SnHf2SiO8 (space group Immm) by LDA => cell volume V (24 atoms) 262.4 Å³, volume per atom 10.93 Å³
Sr2GeF8 (space group C2/m) by HSE06 => cell volume V 330.3 Å³, number of atoms in the cell 22
monoclinic O3 Ti2 Zr4 (space group C2/m, monoclinic) by SevenNet-0 (machine-learned potential) => cell volume V 257.4 Å³, number of formula units Z 2
orthorhombic ordered Cd0.75Hg0.25Te (space group Amm2, orthorhombic) by r2SCAN => cell volume V 565.4 Å³, number of atoms in the cell 16
BeCdSn2P4 (space group I-4) by MS2 => cell volume V (16 atoms) 358.6 Å³
orthorhombic Be2 Cu1 Sc1 Te4 (space group Fmm2, orthorhombic) by r2SCAN => cell volume V 847.3 Å³, number of atoms in the cell 32
half-Heusler HfCoBi by PET-OMat-S (machine-learned potential) => cell volume V (Z = 4) 238.0 Å³, volume per atom 19.83 Å³
orthorhombic Ge1 Hf1 O8 Si2 (space group Cmm2, orthorhombic) by SevenNet-0 (machine-learned potential) => cell volume V (Z = 2) 231.2 Å³
monoclinic O4 Rb1 Sc1 Ti1 (space group P21/m, monoclinic) by r²SCAN+rVV10 => cell volume V (14 atoms) 214.2 Å³
tetragonal As3 Ge1 Zr2 (space group P-4m2, tetragonal) by PBEsol => cell volume V (Z = 1) 110.9 Å³
cubic Cs2 I6 K1 Mo1 (space group Fm-3m, cubic) by AM05 => cell volume V 1865 Å³, number of atoms in the cell 40, volume per atom 46.63 Å³
δ′-LiAl3 (space group Pm-3m, cubic) by r2SCAN => cell volume V 64.04 Å³, number of formula units Z 1
rhombohedral Li1 O6 Pb1 Ta1 Zn1 (space group R3, rhombohedral) by r²SCAN+rVV10 => cell volume V (hexagonal axes) 341.1 Å³, number of atoms in the cell 30, volume per atom 11.37 Å³
orthorhombic Cs2 Li1 P2 Sc1 (space group Ibam, orthorhombic) by HSEsol => cell volume V (Z = 4) 684.5 Å³
tetragonal Cs1 In1 O6 Sn2 (space group P4/mmm, tetragonal) by SevenNet-l3i5 (machine-learned potential) => cell volume V 141.2 Å³, number of atoms in the cell 10
trigonal Cr2 Mn3 V4 (space group P-3m1, trigonal) by r2SCAN => cell volume V 105.5 Å³, number of formula units Z 1